Computed values

Formula, Symmetry, Functional, Result
RuSi2O6, "P42/mnm, no. 136", r2SCAN, conventional cell volume (18 atoms) 156.8 Å³
monoclinic potassium chlorate, -, r²SCANh, cell volume 169.6 Å³; number of formula units Z 2
Al2IrO6, "P321, no. 150", r2SCAN, cell volume (Z = 3) 254.6 Å³; volume per atom 9.430 Å³
TaPdAl, "I4mm, no. 107", r2SCAN, unit cell volume (Z = 2) 92.52 Å³
AgZn2GaTe4, I-42m, LDA, conventional cell volume 446.9 Å³; number of atoms in the cell 16
MnO2 (manganese dioxide), "Fd-3m, no. 227", PBE, unit cell volume (Z = 16) 537.8 Å³
In2GaAlP4, R3m, PBEsol, cell volume (hexagonal axes) 546.6 Å³; number of atoms in the cell 24; volume per atom 22.78 Å³
AgCu9Be5Si5Te20, "I-4, no. 82", r²SCAN+rVV10, unit-cell volume 1997 Å³; number of atoms in the cell 80
V3Te4, "C2/m, no. 12", r2SCAN, conventional cell volume (Z = 2) 343.3 Å³; volume per atom 24.52 Å³
Pb2SnS3, "Immm, no. 71", MACE-MPA-0 (machine-learned potential), unit-cell volume 318.0 Å³; number of formula units Z 2
MgTiBr6, "R-3, no. 148", HISS, "volume of the conventional unit cell (hexagonal axes, 24 atoms) 650.0 Å³; volume per atom 27.08 Å³"
face-centered cubic lead, -, MEAM (force field), volume of the unit cell (4 atoms) 121.3 Å³
Ga3PAs2, "P3m1, no. 156", PET-MAD-S 1.6 (machine-learned potential), volume of the conventional unit cell (6 atoms) 131.6 Å³
ordered MgSn0.5Ge0.5N2, "Pc, no. 7", PBEsol, unit cell volume 205.6 Å³; number of atoms in the cell 16
Ca4AgZn, "P4/mmm, no. 123", PBEsol, volume of the conventional unit cell 175.4 Å³; number of atoms in the cell 6
ordered ZnSnAs0.5Sb1.5, "C2, no. 5", r²SCAN+D3(BJ)+SOC, unit cell volume (16 atoms) 470.1 Å³
ordered CuS0.5Te0.5, "P-4m2, no. 115", PBEsol, cell volume 80.43 Å³; number of atoms in the cell 4; volume per atom 20.11 Å³
PtNiGe2, "Pmn21, no. 31", PET-OMat-S (machine-learned potential), unit-cell volume 123.7 Å³; number of atoms in the cell 8; volume per atom 15.46 Å³
BaAl4Te7, "Pmn21, no. 31", r²SCAN+rVV10, unit cell volume (24 atoms) 800.2 Å³; volume per atom 33.34 Å³
Cs2CuBrCl6, I4/mmm, MACE-MPA-0 (machine-learned potential), volume of the unit cell (Z = 2) 666.1 Å³
YCl3 (yttrium chloride), "Pmmn, no. 59", r2SCAN, cell volume V (8 atoms) 229.1 Å³
SrFCl, "P4/nmm, no. 129", revPBE+D3(BJ), volume of the conventional unit cell (6 atoms) 121.5 Å³; volume per atom 20.25 Å³
delafossite palladium cobaltate, -, r2SCAN, unit-cell volume (hexagonal axes) 122.8 Å³; number of formula units Z 3
Hf2Zr2C, P4/mmm, PBEsol, volume of the conventional unit cell (Z = 1) 93.70 Å³